Computed values

Within DFT-r2SCAN, cubic TiVRhGa in #216 is found to have a magnetic moment per atom of 0.75 Bohr magnetons per atom.